Calculated properties

Zn3Ga2O6 in R3m; PET-OMat-S (machine-learned potential); minimum optical phonon frequency ω_min at the Γ point (imaginary modes negative) 57.87 cm^-1; mean κ_lat (T = 300 K) 8.273 W/m-K; in-plane (⊥ c) lattice thermal conductivity at 300 K 8.456 W/m-K; c-axis lattice thermal conductivity at 300 K 7.906 W/m-K; directionally averaged lattice thermal conductivity at 300 K without isotope scattering 8.491 W/m-K
Ta3Te4Se2 in C2/m; r²SCAN+rVV10; elastic stiffness C46 17.2 GPa
brannerite-type ZnV2O6, v_V, in the growth that favours it most; r²SCAN with HSE06 band edges (remark: further charges may be stable); defect formation energy E^f for a mid-gap Fermi level 5.15 eV
Na2WF6 in P42/mnm; r²SCAN+U; magnetic Curie temperature 0.86 K; mean-field estimate of the ordering temperature 1.3 K; Curie-Weiss temperature θ_CW 1.3 K; magnon energy bandwidth 0.64 meV; spin wave stiffness D 1.3 meV Å²; micromagnetic exchange constant 0.01 pJ/m
ZrSeS in P-3m1; rev-vdW-DF2; atomic volume 23.7 Å³ per atom
HgSnCl4 in C2/c; r²SCAN+rVV10; energy above the hull (EAH) 29 meV/atom; atomization energy per atom 2.59 eV per atom; density 4.53 g cm⁻³; formation enthalpy with spin-orbit coupling -1.007 eV per atom
Ag14AuBi in Amm2; r2SCAN; atomic volume 18.1 Å³ per atom
Cs3NaV2Br9 in C2/m; HSE06; maximum absolute site-projected moment within V spheres 2.50 μB
BaSi4O9 in P-6c2, N on O's site, site 6k at 0.4 0.26 0.25; HSE06; ZPL of the conduction-band-to-defect transition (initial charge state 0) 4.19 eV; lattice relaxation energy for electron capture by the 0 charge state 1.45 eV; avg. phonon energy (e⁻ capture at q = 0) 88 meV; lower bound on the Huang–Rhys factor S for electron capture in charge state 0 16.5; classical NMP barrier (e⁻ capture, initial charge state 0) 1.30 eV; emission peak energy for radiative electron capture in charge state 0 2.75 eV
FeCr2Ti3(PO4)6 in P1; r²SCAN+U; site-projected magnetic moment of Fe 3.46 μB
Ag2NiMn2S6 in C2/m; r2SCAN; d ln M/d ln V 0.23; K 34.7 GPa
KNa2LiRh2O6 in C2/m; r2SCAN; electron effective mass at 2° from the normal to the bc plane 3.8 mₑ; electron effective mass m_e* at 2° from c 5.3 mₑ; m_e*[010] 8.9 mₑ
Ca(ClO2)2 in Ccce; r²SCAN+rVV10; hole effective mass along a 2.4 mₑ; m*_h,b 3.6 mₑ; m_h* along c 17 mₑ
Ca3(BH4)3(BO3) in Cmc21, CB electrons; r²SCAN with spin–orbit coupling; Seebeck coefficient α for a doping density of 1e+18/cm³ at 300 K -486 μV K⁻¹; Seebeck coefficient α for a doping density of 1e+19/cm³ at 300 K -290 μV K⁻¹; Seebeck coefficient α for a doping density of 1e+20/cm³ at 300 K -121 μV K⁻¹
Pd6AuSb in P-6m2; r2SCAN; formation energy from the elements -0.25 eV per atom
CsMgH3 in R-3m, at 300 K; r2SCAN; median mean free path of heat-carrying phonons 79 nm; median v_g of heat-carrying phonons 1.9 km/s; median lifetime of heat-carrying phonons 45 ps
ScZnIn in P-62m; Meep, on r²SCAN; WGP ER (λ = 248 nm) 26.0 dB; WGP transmission T (λ = 248 nm) 54 %
CsTlSO4 in Cmcm; r2SCAN; energy above the hull (EAH) 33 meV/atom; atomization energy per atom 4.12 eV per atom; density 5.21 g cm⁻³; formation enthalpy with spin-orbit coupling -1.650 eV per atom
FePd6Ga in P4/mmm; r2SCAN; reflectivity for light of wavelength 450 nm 64 %; reflectivity for light of wavelength 550 nm 66 %; reflectivity for light of wavelength 633 nm 66 %; reflectivity for light of wavelength 650 nm 66 %
La2Co2Ge in C2/c; r2SCAN; formation energy from the elements -0.28 eV per atom
RbBeInBr4 in P21/m; r²SCAN+rVV10; formation energy from the elements -1.30 eV per atom
Sc5Se6S2 in R-3m; r²SCAN+rVV10; shear modulus 28 GPa; E-modulus 71 GPa
Mg3IO6 in R-3; HSE06; computed band gap 2.39 eV
Rb2BaPb2S4 in C2/m; r²SCAN+rVV10; m*_h,b 0.71 mₑ; effective hole mass along a direction 10° from the a axis 1.1 mₑ; hole effective mass m_h* at 10° from the (001) normal 5.6 mₑ